{"formula": "Sr₃Lu₄O₉", "sg": "R32", "xc": "DFT-r2SCAN", "maximum electronic contribution to the Pockels coefficient [pm/V]": 0.11}
{"formula": "CaTi₂F₁₀", "sg": "C2", "xc": "DFT-r2SCAN", "maximum electronic contribution to the Pockels coefficient [pm/V]": 0.17}
{"formula": "La₃NbO₇", "sg": "C222₁", "xc": "DFT-r2SCAN", "maximum electronic contribution to the Pockels coefficient [pm/V]": 0.01}